1. Zn4SrTe5 (space group P2_13, no. 198): r²SCAN+rVV10 D_calc 5.61 g/cm^3, energy above the convex hull of competing phases 72 meV/atom, cohesive energy per atom 2.88 eV atom⁻¹
2. SnAlCuF7 (space group P1, no. 1): r²SCAN+rVV10 D_calc 4.27 g/cm^3, energy above the convex hull of competing phases 108 meV/atom, cohesive energy per atom 4.56 eV atom⁻¹
3. InMoMn2 (space group Fm-3m, no. 225): PBEsol D_calc 9.55 g/cm^3, energy above the convex hull of competing phases 337 meV/atom, DOS at the Fermi level 0.66 per eV per atom
4. Pt8Sc (space group I4/mmm, no. 139): r²SCAN D_calc 19.13 g/cm^3, energy above the convex hull of competing phases -16 meV/atom, cohesive energy per atom 6.01 eV atom⁻¹, DOS at the Fermi level 1.04 per eV per atom
5. PtRu2Y5 (space group I4/mcm, no. 140): r²SCAN D_calc 7.34 g/cm^3
6. Ga2HfTaN5 (space group Pm): r²SCAN D_calc 9.05 g/cm^3, energy above the convex hull of competing phases 91 meV/atom, cohesive energy per atom 5.94 eV atom⁻¹
7. Sn2Ag4S2TeSe3 (space group P1, no. 1): r²SCAN D_calc 5.530 g/cm^3, average nearest-neighbour interatomic distance 2.541 Å, lattice constant a 6.914 Å, unit cell dimension b 7.400 Å, lattice parameter c 7.404 Å, average distance from Se to its 4 nearest neighbors 2.629 Å
8. Ga2NiSb3 (space group Pm, no. 6): r²SCAN+rVV10 D_calc 6.38 g/cm^3, energy above the convex hull of competing phases 74 meV/atom, cohesive energy per atom 3.39 eV atom⁻¹, DOS at the Fermi level 0.21 per eV per atom
9. Al7Ga8Ag16LaSe32 (space group P-4, no. 81): r²SCAN D_calc 5.29 g/cm^3, energy above the convex hull of competing phases 25 meV/atom, cohesive energy per atom 3.46 eV atom⁻¹
10. Sn3Pt4La2Ge (space group P-4m2, no. 115): r²SCAN D_calc 11.2 g/cm^3
11. MnPrO3 (space group Pnma, no. 62): r²SCAN+U D_calc 6.63 g/cm^3
12. amorphous La80Mg12Sr8 oxynitride with 6% N: r²SCAN+rVV10 (remark: a learned potential made the glass) material density 5.82 g/cm^3
13. Nb2PuRb3O8 (space group P-3m1, no. 164): r²SCAN+U D_calc 4.99 g/cm^3
14. amorphous Zr62W38: r²SCAN (remark: a learned potential made the glass) material density 10.3 g/cm^3
15. Ba3SrIr2O9 (space group C2/c): r²SCAN D_calc 7.38 g/cm^3
16. Ni3Pd2 (space group Pm, no. 6): r²SCAN D_calc 10.29 g/cm^3, average nearest-neighbour interatomic distance 2.493 Å, lattice constant a 6.343 Å, unit cell dimension b 2.661 Å, lattice parameter c 7.643 Å, β (conventional cell) 103.2 deg